Eu₂(CN₂)Br₂ (#12) by r2SCAN + SOC => spin magnetisation 1.04 T